First-principles data

| Crystal | Symmetry | Case | Theory | Remark | Result |
|---|---|---|---|---|---|
| LiCoScF6 | P-31c | - | r²SCAN+U | - | μ_0M 0.33 T |
| tetragonal BaWO4(001)/cubic GaP(110) interface | - | - | r²SCAN+rVV10 | - | work of separation per unit area 0.487 J m-2; shortest distance across the interface 1.98 Å; interfacial dipole -1.66 eV |
| Li2CuGa3 | C2/c | - | DFT-r2SCAN | - | density 5.29 g/cm3; energy above the convex hull of competing phases 55 meV/atom; cohesive energy E_c 2.85 eV/atom; D(E_F) 0.23 per eV per atom |
| Sr2PN3 | Cmce | - | DFT-r2SCAN | - | per-axis rms displacement of Sr atoms from equilibrium at 0 K 0.039 Å; per-axis rms displacement of P atoms from equilibrium at 0 K 0.038 Å; per-axis rms displacement of N atoms from equilibrium at 0 K 0.055 Å |
| Ti3Ni5P4 | Pm | - | DFT-r2SCAN | - | Fermi-level DOS projected onto Ti 3d orbitals (per eV per Ti atom) 0.90; Fermi-level DOS projected onto Ni 3d orbitals (per eV per Ni atom) 0.39; Fermi-level DOS projected onto P 3p orbitals (per eV per P atom) 0.12 |
| Sr4Zr4O11 | Pm | - | DFT-r2SCAN | - | computed E_gap 0.21 eV |
| InGaZnO4 | P2/m | vacancy–Al complex (V_Ga–Al_Zn), ordered arrangement of the alloy atoms | DFT-HSE06 | Al_Zn–v_Ga(-2) can rearrange into a lower defect; Al_Zn–v_Ga can rearrange into a lower defect | metastable (−/2−) level relative to the valence band maximum 1.39 eV; metastable (−/2−) level's depth below the conduction band minimum 1.60 eV |
| LaMnSbO6 | P312 | external pressure of 9 GPa | DFT-PBEsol | - | atomic volume 12.4 Å3/atom |
| Ba2Ag2CoO2Se2 | I4/mmm | - | DFT-r2SCAN | - | heat of formation -1.49 eV/atom |
| CuScSeS | C2/m | - | DFT-r2SCAN | - | phonon cutoff frequency 346 cm⁻¹; maximum longitudinal phonon frequency at the Gamma point 342 cm⁻¹; ⟨ω_ph⟩ 182 cm⁻¹; first-moment Debye temperature 349 K; maximum phonon gap 14 cm⁻¹; energy of zero-point lattice vibrations 33.9 meV/atom |
| Er2Au2In | P4/mbm | - | DFT-r2SCAN | - | n(Er 5d) per atom summed over filled states 2.2; occupied Er 5d band centre relative to E_F -2.78 eV; n(Au 5d) per atom summed over filled states 9.5; occupied Au 5d band centre relative to E_F -5.30 eV; n(In 5s) per atom summed over filled states 1.2; occupied In 5s band centre relative to E_F -5.64 eV |
| Ta2ReS6 | Cm | - | optB86b-vdW | - | exfoliation energy per unit area 27.6 meV/Å² |
| hexagonal WN(10-10)/tetragonal GeO2(100) interface | - | - | r²SCAN+rVV10 | this method failed a lab check: work of separation | work of separation per unit area 1.36 J m-2 |
| Ta2WAu | P4/nmm | (001) surface plane, slab: large | RPBE | - | ΔE_ads(COOH) at the RPBE level 0.09 eV; ΔE_ads(HCOO) at the RPBE level -0.33 eV; ΔE_COOH* − ΔE_HCOO* calculated with RPBE 0.43 eV |
| CaCo4(TeO3)4Cl2 | C2/c | - | DFT-HSE06 | - | computed E_gap 3.96 eV |
| BaGaNbO5 | C2/c | - | DFT-r2SCAN | - | heat of formation -2.81 eV/atom |
| BaSrTe2 | R-3m | -1.5% uniaxial strain along [11-20] | DFT-PBEsol | - | softest optical mode frequency at q = 0 (negative if unstable) 79.99 cm⁻¹; ε_∞ (isotropic average) 6.303; long-wavelength refractive index n_∞ averaged over polarisation directions 2.511 |
| Sc6Ni2Ru | Immm | Mössbauer hyperfine parameters of 99Ru | DFT-r2SCAN | - | mean IS (vs. metallic Ru) 0.05 mm/s |
| CuCdGaS3 | Cm | - | DFT-PBEsol | - | incompressibility 76 GPa |
| CdS1−xSex (x = 0.114) | P63mc | randomly substituted solid solution | r²SCAN+rVV10 | - | average first-neighbour Cd–S interatomic distance 2.54 Å; average first-neighbour Cd–Se interatomic distance 2.63 Å |
| CsKMgBr4 | P21/m | - | r²SCAN+rVV10 | - | effective mass of electrons 0.37 mₑ |
| NaI3O8 | P-4 | - | r²SCAN with HSE06 band edges | - | n-type doping limit (E_CBM − E_F) 2.17 eV |
| TaRe3Be8 | P3m1 | - | DFT-r2SCAN | - | imaginary part of the interband dielectric function at 3 eV 22; imaginary part of the interband dielectric function at 5 eV 12 |
| Bi5O7(NO3) | P21/c | native O interstitial (O_i) | r²SCAN with HSE06 band edges | further charges may be stable | (0/2−) level relative to the valence band maximum 1.67 eV; (0/2−) level's depth below the conduction band minimum 2.25 eV |
| Zr3RhIrAuZn3 | P-6 | - | DFT-r2SCAN | - | free-carrier plasma energy without interband screening 3.06 eV; minimum Drude plasma frequency over polarization directions 2.60 eV; lowest plasmon energy 13.32 eV; solar-weighted absorptance of an optically thick sample 41 %; visible light transmittance of a 10 nm film 18 %; hyperbolic bandwidth 0.00 eV |
| bilayer CaPSe3 | - | - | r²SCAN+rVV10 | this method failed a lab check: work of separation | separation energy per unit area 0.218 J m-2 |
| Ca4MgSe5 | R-3m | - | DFT-PBEsol | - | atomic volume 24.2 Å3/atom |
| Pd2In3 | P-3m1 | -1.6% isotropic strain within the (0001) plane | optB86b-vdW | doubtful: the k-mesh, or the interpolation on it, may be too coarse | strain energy 5.376 meV/atom; avg. in-plane stress (+ = tension) -2.752 GPa |
| Li3Ba2GaBi4 | P-4m2 | - | r²SCAN+rVV10 | - | closest Li–Bi contact distance 2.77 Å; closest Ga–Bi contact distance 2.88 Å; closest Li–Ba contact distance 3.75 Å |
| NiCoFeO4 | Imma | 600 K | r²SCAN+U | - | κ_L along a in a single 100 nm grain 11 W/m-K; κ_L ∥ b (within one 100 nm grain) 9.4 W/m-K; lattice thermal conductivity κ_L of an individual 100 nm crystallite along the c axis 9.3 W/m-K |
| NbMnFe | Imma | - | DFT-HSE06 | doubtful: a missing or small moment may come from starting with too little spin, or none | softest optical mode frequency at q = 0 (negative if unstable) -53.35 cm⁻¹ |
| ScVSn | P4/nmm | - | DFT-r2SCAN | - | reflectance dip wavelength 530 nm; dip reflectance 41 % |